Simulation summary

Sc$_{3}$SnS$_{6}$ (space group No. 148) / r2SCAN / elastic constant C$_{11}$: 107 GPa / elastic constant C$_{12}$: 41.6 GPa / elastic constant C$_{13}$: 58.7 GPa / elastic constant C$_{33}$: 126 GPa / elastic constant C$_{44}$: 29.2 GPa / elastic constant C$_{14}$: -3.7 GPa
Ti$_{2}$NbPtN (space group No. 123) / r2SCAN / intraband plasma frequency: 3.63 eV / square root of the mean-square Fermi velocity: 3.60 ×10⁵ m/s / resistivity–mean free path product (ρλ): 15.0 ×10⁻¹⁶ Ω m² / ω$_{p}$,min: 3.42 eV / highest plasma frequency ω$_{p}$ in any direction: 4.01 eV / resistivity × MFP along the best axis: 12.1 ×10⁻¹⁶ Ω m²
Tl$_{2}$AgCuCl$_{5}$ (space group No. 36) / r²SCAN+U+rVV10 / magnetic moment: 0.00 μB/atom
IrSbSe4 (space group C2/m) / HSE06+SOC / intrinsic Seebeck coefficient at 600 K with DOS scattering: 588 uV/K / intrinsic Seebeck coefficient at 900 K with DOS scattering: 424 uV/K
In$_{3}$BrCl$_{3}$ (space group No. 221) / r²SCAN+rVV10 / ΔH$_{f}$: -0.85 eV/atom
Ba$_{2}$Rh$_{2}$Sn$_{3}$ (space group No. 12) / r2SCAN / N(E$_{F}$) with SOC: 0.43 per eV per atom
InGaSe$_{2}$I$_{2}$ (space group No. 8), under biaxial strain of +0.75% in the (010) plane / HSE06+D3(BJ) / calculated bandgap: 2.02 eV
LaPtF7 (space group P21/c) / r2SCAN / elastic constant C$_{46}$: -18.6 GPa
Ti2C (space group Fd-3m), dilute O solute on C's site / r2SCAN (remark: with a chemical potential of -2.26 eV for the replaced atom) / solution energy referenced to the solute's elemental chemical potential: -5.82 eV
Zn$_{2}$OSe (space group No. 122), (110) slab, 5.4 Å slab / HSE06 / calculated direct gap E$_{g}$,dir: 2.735 eV
CsPbInSe$_{3}$ (space group No. 63) / r²SCAN+rVV10 / ΔH$_{f}$: -0.94 eV/atom
Sr2Pt7AlP3 (space group I-4m2) / r2SCAN / interband imaginary permittivity ε″ at 0.5 eV: 46 / interband imaginary permittivity ε″ at 0.75 eV: 39 / interband imaginary permittivity ε″ at 1 eV: 37 / interband imaginary permittivity ε″ at 1.25 eV: 31 / interband imaginary permittivity ε″ at 1.5 eV: 29 / interband imaginary permittivity ε″ at 2 eV: 19
Fe2Pd3Pt2 (space group Cmmm) / r2SCAN / first-neighbor distance r(Fe–Pt): 2.63 angstrom / first-neighbor distance r(Fe–Pd): 2.64 angstrom / distance between nearest palladium atoms: 2.73 angstrom
PbAl$_{2}$SiO$_{6}$ (space group No. 15) / r2SCAN / calculated lowest direct bandgap: 4.42 eV / calculated SOC-corrected band gap: 3.93 eV
WTeO6 (space group R-3), at 300 K / r2SCAN / Λ$_{median}$ of heat-carrying phonons: 45 nm / median velocity of the phonons responsible for heat conduction: 4.6 km s⁻¹ / median lifetime of the phonons responsible for heat conduction: 10 ps
TaTiN$_{2}$ (space group No. 31) / PBEsol+DMFT / maximum long-time d-shell magnetic moment in the paramagnetic phase: 0.094 μB / largest unscreened (instantaneous) d-shell local moment: 1.414 μB / mass enhancement m*/m: 1.085
UTe4Br5 (space group P-1), (011) surface, ending in Br over U / r²SCAN+rVV10 / position of filled surface states above the valence band edge: 0.12 eV / mean of the two principal surface stresses (tension positive): 0.0 N/m
Rb$_{2}$Li$_{2}$SiO$_{4}$ (space group No. 2), $\mathrm{N_{O}}$, atomic position 2i: 0.14, 0.36, 0.61 / DD-RSH-CAM / charge-state transition level (+1/+2) referenced to the VBM: 2.31 eV / charge-state transition level (+1/+2) under the CBM: 5.93 eV / charge-state transition level (0/+1) referenced to the VBM: 2.64 eV / charge-state transition level (0/+1) under the CBM: 5.59 eV / charge-state transition level (−1/0) referenced to the VBM: 4.85 eV / charge-state transition level (−1/0) under the CBM: 3.38 eV
Cu$_{2}$CdSnTe$_{4}$(001) on BaSnO$_{3}$(100) / r²SCAN+rVV10 / interface separation energy: 0.638 J/m2 / shortest distance across the interface: 1.97 angstrom / dipole-induced potential shift at the interface: 0.519 eV
CaAgAu$_{4}$In$_{2}$ (space group No. 166) / r2SCAN / V$_{zz}$ at the Ca nucleus: 0.04 ×10²¹ V/m² / V$_{zz}$ at the Ag nucleus: 0.49 ×10²¹ V/m² / asymmetry parameter η of the Ag EFG tensor: 0.00 / V$_{zz}$ at the In nucleus: 8.62 ×10²¹ V/m² / asymmetry parameter η of the In EFG tensor: 0.00 / magnitude of C$_{Q}$(In): 161 MHz
GaAl3N4 (space group R3m), at 12 GPa / PBEsol / softest optical mode frequency at q = 0 (negative if unstable): 123.4 cm^-1 / directionally averaged lattice thermal conductivity κ$_{L}$ at 300 K: 157.4 W/(m·K) / in-plane (⊥ c) lattice thermal conductivity at 300 K: 199.2 W/(m·K) / lattice thermal conductivity (κ$_{xx}$ + κ$_{yy}$ + κ$_{zz}$)/3 at 300 K with one isotope per element: 165.4 W/(m·K)
Sr$_{5}$Rh$_{3}$ (space group No. 193) / r2SCAN / bandwidth of hyperbolic dispersion: 0.00 eV / mean imaginary part of the interband dielectric function from 800 to 2500 nm: 29
Bi$_{0.2}$Lu$_{1.8}$Sn$_{2}$O$_{7}$ (space group No. 227), random solid solution / HSE06 / calculated bandgap: 4.42 eV
Pd14ZnAl (space group P4/mmm) / r2SCAN / V/N: 14.7 A^3/atom
TiAl$_{2}$ (space group No. 65) / revTPSS / near-Fermi-level density of states (DOS, window half-width ≈ 0.2 eV): 0.436 states/eV per atom
Sc2SeS2 (space group Immm), temperature: 300, grain: 20, mass of: Sc, mass: 167.3 / Boltzmann equation in r²SCAN+rVV10, with Sc's mass set to 167.3 / relative coherence contribution to the lattice thermal conductivity at 300 K (BTE, r2SCAN, one element's mass changed): 1.45 % / 4-phonon to total scattering rate ratio τ$_{4ph}$⁻¹/τ$_{tot}$⁻¹ for heat-carrying modes with one element's mass rescaled (phonon BTE, r2SCAN, 300 K): 10.9 % / phonon MFP at 50% κ$_{L}$ accumulation at 300 K from the r2SCAN BTE with the atomic mass of one element modified: 76.8 nm / κ$_{L}$ along a at 300 K (BTE, r2SCAN, one element's mass modified): 7.52 W/(m·K) / phonon thermal conductivity along the b axis at T = 300 K from r²SCAN Boltzmann transport calculations with the mass of one atomic species modified: 6.98 W/(m·K) / κ$_{ph}$ ∥ c (300 K, phonon BTE, DFT-r2SCAN, modified mass for one element): 4.62 W/(m·K)
TiV$_{3}$O$_{8}$ (space group No. 9) / r²SCAN+U / Curie temperature: 38 K / magnetic ordering temperature in the mean-field approximation: 131 K / T$_{CW}$: 124 K / width of the magnon spectrum: 130 meV
cubic AuPd<sub>6</sub>Te (space group Fm-3m, cubic) / r2SCAN / bulk modulus B$_{0}$: 162 GPa
Sr2(SO4)2·H2O (space group P31) / r2SCAN (remark: with most of the surface rearranged) / equilibrium crystal shape (ECS) flatness: 1
Nb$_{2}$S$_{9}$ (space group No. 2), $\mathrm{P_{S}}$, Wyckoff 2i, x = 0.01, y = 0.58, z = 0.79, growth conditions giving the defect its lowest formation energy / r²SCAN+rVV10 with HSE06 band edges / formation energy E$_{f}$ of the defect with charge -1 for a Fermi level at the top of the valence band: 2.01 eV
Ti$_{2}$CoAl$_{2}$ (space group No. 107), neutral $\mathrm{Va_{Al}}$ (12-fold site), 25-atom simulation cell / r²SCAN+rVV10 / near-Fermi-level density of states (DOS, window half-width ≈ 0.4 eV): 0.855 states/eV per atom
LaInAlSn (space group No. 47) / PET-OMAD-S (machine-learned potential) / ΔH$_{f}$: -0.45 eV/atom